{"formula": "β-W(111)/cubic ZrO2(111) interface", "xc": "r2SCAN+rVV10 with HSE06 band edges", "remark": "this method failed a lab check: a barrier's change between two metals on one substrate", "electron barrier [eV]": 1.37, "hole barrier [eV]": 3.63}
{"formula": "cubic LuPd(100)/TiO2(112) [I41/amd] interface", "xc": "r2SCAN+rVV10 with HSE06 band edges", "remark": "this method failed a lab check: a barrier's change between two metals on one substrate", "electron barrier [eV]": 0.21, "hole barrier [eV]": 3.38}
{"formula": "InBi/Si(100) interface", "xc": "r2SCAN with HSE06 band edges", "remark": "this method failed its lab check", "electron barrier [eV]": 0.86, "hole barrier [eV]": 0.26}
{"formula": "Fd-3m ZrW2(110) on R-3c NdAlO3(10-14)", "xc": "r2SCAN+rVV10 with HSE06 band edges", "remark": "this method failed a lab check: a barrier's change between two metals on one substrate; 4f levels left out", "electron barrier [eV]": 1.52, "hole barrier [eV]": 4.16}
{"formula": "cubic ScPt(110)/tetragonal Ga2AsP(100) [zincblende (110)] interface", "xc": "r2SCAN+rVV10 with HSE06 band edges", "remark": "this method failed a lab check: a barrier's change between two metals on one substrate", "electron barrier [eV]": 0.83, "hole barrier [eV]": 0.93}
{"formula": "monolayer WSSe (S side down) on Ca2N", "xc": "r2SCAN+rVV10 with HSE06 band edges", "remark": "this method failed a lab check: a barrier's change between two contacts, against spectra", "electron barrier [eV]": 0.51, "hole barrier [eV]": 1.42}
{"formula": "TaC/BAs(001) interface", "xc": "r2SCAN with HSE06 band edges", "remark": "this method failed a lab check: a barrier's change between two contacts on one III–V crystal; this method failed a lab check: a barrier's change between two nitrides or other such compounds on Si or Ge", "electron barrier [eV]": 1.20, "hole barrier [eV]": 0.565}
{"formula": "Ni2Si/ZnTe(001) interface", "xc": "r2SCAN with HSE06 band edges", "remark": "this method failed a lab check: a barrier's change between two contacts on one III–V crystal; this method failed a lab check: a barrier's change between two nitrides or other such compounds on Si or Ge", "electron barrier [eV]": 1.36, "hole barrier [eV]": 0.600}
{"formula": "HfGe2/Ge(100) interface", "xc": "r2SCAN with HSE06 band edges", "electron barrier [eV]": 0.60, "hole barrier [eV]": 0.05}
{"formula": "hexagonal V2AlC(10-10)/trigonal CuScS2(11-20) interface", "xc": "r2SCAN+rVV10 with HSE06 band edges", "remark": "this method failed a lab check: a barrier's change between two metals on one substrate", "electron barrier [eV]": 0.57, "hole barrier [eV]": 1.28}
{"formula": "cubic Pd13Te3(111)/hexagonal BeO(10-10) interface", "xc": "r2SCAN+rVV10 with HSE06 band edges", "remark": "this method failed a lab check: a barrier's change between two metals on one substrate", "electron barrier [eV]": 5.51, "hole barrier [eV]": 4.09}
{"formula": "Fm-3m NbC(100) on Fm-3m CaO(100), fit 2", "xc": "r2SCAN+rVV10 with HSE06 band edges", "remark": "this method failed a lab check: a barrier's change between two metals on one substrate", "electron barrier [eV]": 2.47, "hole barrier [eV]": 2.85}